{"compound": "Bi4 Cl1 O8 Ta1", "space_group": "P4/mmm", "method": "r²SCAN", "average atomic basin volume of bismuth from Bader analysis [Å^3]": 18.7, "average atomic basin volume of tantalum from Bader analysis [Å^3]": 8.6, "average atomic basin volume of oxygen from Bader analysis [Å^3]": 12.5, "average atomic basin volume of chlorine from Bader analysis [Å^3]": 28.5}
{"compound": "Pt1 Sn1 Tb1", "space_group": "Pnma", "method": "r²SCAN", "average atomic basin volume of terbium from Bader analysis [Å^3]": 17.2, "average atomic basin volume of platinum from Bader analysis [Å^3]": 27.0, "average atomic basin volume of tin from Bader analysis [Å^3]": 21.5}
{"compound": "Bi17 O43 P5 Pb5", "space_group": "Cm", "method": "r²SCAN", "average atomic basin volume of lead from Bader analysis [Å^3]": 21.4, "average atomic basin volume of bismuth from Bader analysis [Å^3]": 20.7, "average atomic basin volume of phosphorus from Bader analysis [Å^3]": 2.9, "average atomic basin volume of oxygen from Bader analysis [Å^3]": 14.5}
{"compound": "Al3 Fe1 Yb2", "space_group": "R3̄m", "method": "r²SCAN", "average atomic basin volume of ytterbium from Bader analysis [Å^3]": 16.8, "average atomic basin volume of iron from Bader analysis [Å^3]": 21.3, "average atomic basin volume of aluminum from Bader analysis [Å^3]": 19.8}
{"compound": "In2 Mg4 Ni1 Pt1", "space_group": "P6̄m2", "method": "r²SCAN", "average atomic basin volume of magnesium from Bader analysis [Å^3]": 7.1, "average atomic basin volume of nickel from Bader analysis [Å^3]": 31.1, "average atomic basin volume of platinum from Bader analysis [Å^3]": 39.0, "average atomic basin volume of indium from Bader analysis [Å^3]": 26.9}
{"compound": "C₄H₁₂CuN₈", "space_group": "P1̄", "method": "r²SCAN+rVV10", "average atomic basin volume of copper from Bader analysis [Å^3]": 10.1, "average atomic basin volume of carbon from Bader analysis [Å^3]": 8.1, "average atomic basin volume of nitrogen from Bader analysis [Å^3]": 12.9, "average atomic basin volume of hydrogen from Bader analysis [Å^3]": 5.7}
{"compound": "Ag1 Pd4 Se8", "space_group": "F4̄3m", "method": "r²SCAN", "average atomic basin volume of silver from Bader analysis [Å^3]": 23.5, "average atomic basin volume of palladium from Bader analysis [Å^3]": 15.8, "average atomic basin volume of selenium from Bader analysis [Å^3]": 26.6}
{"compound": "Mg4 Si1 Te6", "space_group": "Cc", "method": "r²SCAN+rVV10", "average atomic basin volume of magnesium from Bader analysis [Å^3]": 7.8, "average atomic basin volume of silicon from Bader analysis [Å^3]": 14.4, "average atomic basin volume of tellurium from Bader analysis [Å^3]": 50.5}
{"compound": "Ga1 Sn3 Sr2 Zn4", "space_group": "P4̄m2", "method": "r²SCAN", "average atomic basin volume of strontium from Bader analysis [Å^3]": 20.2, "average atomic basin volume of zinc from Bader analysis [Å^3]": 19.3, "average atomic basin volume of gallium from Bader analysis [Å^3]": 23.3, "average atomic basin volume of tin from Bader analysis [Å^3]": 30.4}
{"compound": "Al3 C3 Mo4 Nb2", "space_group": "C2/c", "method": "r²SCAN", "average atomic basin volume of niobium from Bader analysis [Å^3]": 14.4, "average atomic basin volume of molybdenum from Bader analysis [Å^3]": 16.2, "average atomic basin volume of aluminum from Bader analysis [Å^3]": 13.7, "average atomic basin volume of carbon from Bader analysis [Å^3]": 9.6}
{"compound": "Mo3Rh6Pt", "space_group": "P21/m", "method": "r²SCAN", "average atomic basin volume of molybdenum from Bader analysis [Å^3]": 12.9, "average atomic basin volume of rhodium from Bader analysis [Å^3]": 14.6, "average atomic basin volume of platinum from Bader analysis [Å^3]": 16.3}
{"compound": "ScRh7", "space_group": "Fm-3m", "method": "r²SCAN", "average atomic basin volume of scandium from Bader analysis [Å^3]": 8.9, "average atomic basin volume of rhodium from Bader analysis [Å^3]": 14.9}